Calculated properties

[DFT-HSE06] MgTi2O2(PO4)2 (P2_1/c): cell volume = 348.0 Å³, number of atoms in the cell = 30
[r²SCAN+U+rVV10] MoSeF7 (P21/c): volume of the unit cell = 1050 Å³, number of formula units Z = 8
[DFT-r2SCAN] YAgSe2 (P-42_1m): volume of the conventional unit cell (8 atoms) = 196.9 Å³
[PBE+D3(BJ)] wurtzite ZnO: unit cell volume (Z = 2) = 48.14 Å³
[DFT-r2SCAN] TiAgF6 (P-1): conventional cell volume = 110.8 Å³, number of atoms in the cell = 8, volume per atom = 13.85 Å³
[r²SCAN+rVV10] LiGeB6 (Cmce): unit-cell volume (64 atoms) = 576.6 Å³
[r²SCAN+D3(BJ)-ATM] Zr6ScGa2C3 (C2/m): cell volume = 413.7 Å³, number of atoms in the cell = 24, volume per atom = 17.24 Å³
[DFT-r2SCAN] fluorite-type LuH2 (Fm-3m): volume of the unit cell = 124.5 Å³, number of formula units Z = 4
[DFT-HSE06] YSn (P2_1/m): unit cell volume (Z = 2) = 109.5 Å³, volume per atom = 27.37 Å³
[DFT-r2SCAN] RbYO2 (R-3m): volume of the conventional unit cell (hexagonal axes, Z = 3) = 205.0 Å³
[DFT-PBEsol] CaNi2InZn2 (P-3m1): volume of the conventional unit cell = 102.1 Å³, number of atoms in the cell = 6
[DFT-HSE06] Mg6CdZnS8 (P4/mmm): cell volume V = 284.7 Å³, number of formula units Z = 1